Calculated properties

With r²SCAN, we obtain for Ba2Cu(OH)6 (barium hexahydroxocuprate(II)) in P2_1/c an average frequency weighted by the Ba partial VDOS of 98 cm⁻¹, an average frequency weighted by the Cu partial VDOS of 201 cm⁻¹, an average frequency weighted by the O partial VDOS of 347 cm⁻¹ and an average frequency weighted by the H partial VDOS of 1665 cm⁻¹.

Calculations on α-cristobalite gallium(III) phosphate with r²SCAN yield an average frequency weighted by the Ga partial VDOS of 251 cm⁻¹, an average frequency weighted by the P partial VDOS of 655 cm⁻¹ and an average frequency weighted by the O partial VDOS of 530 cm⁻¹.

With r²SCAN, we obtain for Cu2CdSnSe2S2 in Fmm2 an average phonon wavenumber of 158 cm⁻¹, a Debye temperature θD from the average phonon frequency of 303 K, a widest phononic band gap of 22 cm⁻¹, a zero-point energy of 29.4 meV/atom and a specific heat at constant volume at 298 K of 0.323 J/(g K).

Calculations on CaGe2O5 in Pbam with r²SCAN yield an average frequency weighted by the Ca partial VDOS of 244 cm⁻¹, an average frequency weighted by the Ge partial VDOS of 288 cm⁻¹ and an average frequency weighted by the O partial VDOS of 492 cm⁻¹.

Calculations on Te4V5 in C2/m with r²SCAN yield an average phonon wavenumber of 163 cm⁻¹, a Debye temperature θD from the average phonon frequency of 313 K, a widest phononic band gap of 14 cm⁻¹, a zero-point energy of 30.4 meV/atom and a specific heat at constant volume at 298 K of 0.277 J/(g K).

With r2SCAN+rVV10, we obtain for Sc2Te5O13 in P-1 an average frequency weighted by the Sc partial VDOS of 264 cm⁻¹, an average frequency weighted by the Te partial VDOS of 185 cm⁻¹ and an average frequency weighted by the O partial VDOS of 416 cm⁻¹.

With r²SCAN, we obtain for CoSb2-type iridium dinitride an average frequency weighted by the Ir partial VDOS of 218 cm⁻¹ and an average frequency weighted by the N partial VDOS of 685 cm⁻¹.

With r2SCAN+rVV10, we obtain for Ba3Ca2SrTe6 in C2/m an average frequency weighted by the Ba partial VDOS of 85 cm⁻¹, an average frequency weighted by the Sr partial VDOS of 109 cm⁻¹, an average frequency weighted by the Ca partial VDOS of 143 cm⁻¹ and an average frequency weighted by the Te partial VDOS of 87 cm⁻¹.

With r²SCAN, we obtain for rocksalt indium mononitride an average frequency weighted by the In partial VDOS of 156 cm⁻¹ and an average frequency weighted by the N partial VDOS of 405 cm⁻¹.

With r²SCAN, we obtain for USi3 in Pm-3m an average frequency weighted by the U partial VDOS of 122 cm⁻¹ and an average frequency weighted by the Si partial VDOS of 252 cm⁻¹.

With r2SCAN+rVV10, we obtain for ZnTe (zinc telluride) an average frequency weighted by the Zn partial VDOS of 140 cm⁻¹ and an average frequency weighted by the Te partial VDOS of 117 cm⁻¹.

With r2SCAN+rVV10, we obtain for NH3 in P213 an average frequency weighted by the N partial VDOS of 463 cm⁻¹ and an average frequency weighted by the H partial VDOS of 1688 cm⁻¹.

Calculations on Al16Rh7Sc6 in Fm-3m with r²SCAN yield an average frequency weighted by the Sc partial VDOS of 180 cm⁻¹, an average frequency weighted by the Rh partial VDOS of 144 cm⁻¹ and an average frequency weighted by the Al partial VDOS of 286 cm⁻¹.

Calculations on In2S2Se2Sr in Cccm with r2SCAN+rVV10 yield an average frequency weighted by the Sr partial VDOS of 100 cm⁻¹, an average frequency weighted by the In partial VDOS of 125 cm⁻¹, an average frequency weighted by the Se partial VDOS of 139 cm⁻¹ and an average frequency weighted by the S partial VDOS of 227 cm⁻¹.

Calculations on Ba2V2O7 (barium divanadate) in P-1 with r²SCAN yield an average frequency weighted by the Ba partial VDOS of 95 cm⁻¹, an average frequency weighted by the V partial VDOS of 415 cm⁻¹ and an average frequency weighted by the O partial VDOS of 415 cm⁻¹.

Calculations on NiO5Ti2 in C2/c with r2SCAN+U yield an average frequency weighted by the Ni partial VDOS of 218 cm⁻¹, an average frequency weighted by the Ti partial VDOS of 312 cm⁻¹ and an average frequency weighted by the O partial VDOS of 447 cm⁻¹.

Calculations on ClLuO3Se in Pnma with r²SCAN yield an average frequency weighted by the Lu partial VDOS of 128 cm⁻¹, an average frequency weighted by the Se partial VDOS of 260 cm⁻¹, an average frequency weighted by the Cl partial VDOS of 149 cm⁻¹ and an average frequency weighted by the O partial VDOS of 437 cm⁻¹.

Calculations on wurtzite-stannite Ag2GeS4Zn with r²SCAN yield an average frequency weighted by the Ag partial VDOS of 70 cm⁻¹, an average frequency weighted by the Zn partial VDOS of 139 cm⁻¹, an average frequency weighted by the Ge partial VDOS of 206 cm⁻¹ and an average frequency weighted by the S partial VDOS of 259 cm⁻¹.

Calculations on Cu3InO6 in Cmmm with r²SCAN yield an average frequency weighted by the Cu partial VDOS of 261 cm⁻¹, an average frequency weighted by the In partial VDOS of 154 cm⁻¹ and an average frequency weighted by the O partial VDOS of 452 cm⁻¹.

Calculations on LaSi3N5 in P212121 with r²SCAN yield an average frequency weighted by the La partial VDOS of 122 cm⁻¹, an average frequency weighted by the Si partial VDOS of 538 cm⁻¹ and an average frequency weighted by the N partial VDOS of 618 cm⁻¹.

With r²SCAN, we obtain for Cs3GdSb2O6 in P-3m1 an average frequency weighted by the Cs partial VDOS of 73 cm⁻¹, an average frequency weighted by the Gd partial VDOS of 127 cm⁻¹, an average frequency weighted by the Sb partial VDOS of 177 cm⁻¹ and an average frequency weighted by the O partial VDOS of 350 cm⁻¹.

Calculations on Ca6GeO8 in Fm-3m with r²SCAN yield an average frequency weighted by the Ca partial VDOS of 241 cm⁻¹, an average frequency weighted by the Ge partial VDOS of 247 cm⁻¹ and an average frequency weighted by the O partial VDOS of 390 cm⁻¹.

With r2SCAN+U, we obtain for o-FeLuO3 an average frequency weighted by the Lu partial VDOS of 126 cm⁻¹, an average frequency weighted by the Fe partial VDOS of 261 cm⁻¹ and an average frequency weighted by the O partial VDOS of 424 cm⁻¹.

Calculations on MgMn2O6Sn in R3 with r2SCAN+U yield an average frequency weighted by the Mg partial VDOS of 300 cm⁻¹, an average frequency weighted by the Mn partial VDOS of 271 cm⁻¹, an average frequency weighted by the Sn partial VDOS of 209 cm⁻¹ and an average frequency weighted by the O partial VDOS of 438 cm⁻¹.